Calculated properties

compound, symmetry, theory, result
BaVN3, Cmcm, PET-MAD-S 1.6 (machine-learned potential), cell volume (Z = 4) 313.9 Å³
Zr3AlSe (zirconium aluminum selenide), "Cmcm, #63", DFT-PBEsol, cell volume V (Z = 4) 417.7 Å³; volume per atom 20.89 Å³
Zn2InSiAs4, "I-42m, #121", DFT (r2SCAN), unit cell volume 371.2 Å³; number of formula units Z 2
TaMo2C3 (tantalum molybdenum carbide), "P-62m, #189", DFT (r2SCAN), unit cell volume 64.26 Å³; number of atoms in the cell 6
La2Ni3Ge (lanthanum nickel germanide), "P-6m2, #187", r2SCAN+SOC, cell volume V (Z = 1) 120.5 Å³
Tl5Br4I, "C2/m, #12", PET-MAD-S 1.6 (machine-learned potential), cell volume 766.4 Å³; number of formula units Z 2
Ni-Hg-Pb compound NiHgPb4, "I422, #97", DFT-PBE, unit cell volume 315.8 Å³; number of atoms in the cell 12
MgZnO2 (magnesium zinc oxide), "Cm, #8", DFT (LDA), cell volume 93.02 Å³; number of formula units Z 2; volume per atom 11.63 Å³
RbCu4Se3 (rubidium copper selenide), "P4/mmm, #123", r2SCAN+rVV10, volume of the unit cell (8 atoms) 157.3 Å³
TiNi6Ge (titanium nickel germanide), "P4/mmm, #123", DFT (r2SCAN), volume of the conventional unit cell 89.60 Å³; number of atoms in the cell 8; volume per atom 11.20 Å³
BaYAgS3 (barium yttrium silver sulfide), "Cmcm, #63", PET-OMAD-S (machine-learned potential), unit cell volume (24 atoms) 560.8 Å³
Ba6HfO8, Fm-3m, DFT (r2SCAN), volume of the conventional unit cell 1247 Å³; number of formula units Z 4
pyrochlore Y2Ti2O7, -, vdW-DF-cx, volume of the conventional unit cell (88 atoms) 1022 Å³
NbVSn2O8 (niobium vanadium tin oxide), "Immm, #71", DFT (r2SCAN), volume of the unit cell 280.0 Å³; number of formula units Z 2
Cs2Sb2STe3, P1, DFT (r2SCAN), cell volume V 361.8 Å³; number of formula units Z 1; volume per atom 45.22 Å³
Ba4PbO5 (barium lead oxide), "I4, #79", PET-OMat-S (machine-learned potential), unit cell volume 430.3 Å³; number of formula units Z 2; volume per atom 21.51 Å³
Pb15CoTe24 (lead cobalt telluride), "P1, #1", r2SCAN+rVV10, cell volume V 1349 Å³; number of atoms in the cell 40; volume per atom 33.73 Å³
Na7O2Cl3, "I4/mmm, #139", DFT (r2SCAN), unit cell volume (Z = 2) 453.4 Å³; volume per atom 18.89 Å³
HfZrCoSi2, I-4m2, DFT-PBEsol, unit cell volume 161.9 Å³; number of atoms in the cell 10
YbNi4Si (ytterbium nickel silicide), "Cmmm, #65", DFT (r2SCAN), unit cell volume 157.9 Å³; number of formula units Z 2
patronite VS4, C2/c, rev-vdW-DF2, cell volume 818.1 Å³; number of atoms in the cell 40; volume per atom 20.45 Å³
Li2TaPO6, "R-3, #148", DFT (r2SCAN), "unit-cell volume (hexagonal axes, Z = 3) 266.0 Å³"
La-Hf-Rh compound LaHfRh, "P4/nmm, #129", DFT (r2SCAN), cell volume V 145.6 Å³; number of atoms in the cell 6; volume per atom 24.27 Å³
Rb2TlCuF6 (rubidium thallium copper fluoride), "Fm-3m, #225", DFT (r2SCAN), cell volume V 684.0 Å³; number of formula units Z 4; volume per atom 17.10 Å³
NbW2MoSe8 (niobium tungsten molybdenum selenide), "Pmm2, #25", GFN1-xTB (tight binding), cell volume V 223.9 Å³; number of formula units Z 1
Ho2Sn2O7 pyrochlore, -, DFT (r2SCAN), unit cell volume (Z = 8) 1111 Å³
Zr-Mg compound Zr3Mg, "Pm-3m, #221", PET-OMat-S (machine-learned potential), unit-cell volume (Z = 1) 89.61 Å³
InGaO3, R3c, MACE-MPA-0 (machine-learned potential), "cell volume (hexagonal axes, Z = 6) 342.9 Å³; volume per atom 11.43 Å³"
NaAg3HfSe4 (sodium silver hafnium selenide), "P-43m, #215", r2SCAN+rVV10, cell volume 245.1 Å³; number of atoms in the cell 9
Ta4As3P, C2, DFT-PBE, unit cell volume 275.1 Å³; number of formula units Z 2; volume per atom 17.19 Å³
LiInPI, "R3m, #160", DFT-PBEsol, "conventional cell volume (hexagonal axes, Z = 3) 292.5 Å³"
ScIr3B2 (scandium iridium boride), "P6/mmm, #191", DFT-PBEsol, unit-cell volume 76.69 Å³; number of atoms in the cell 6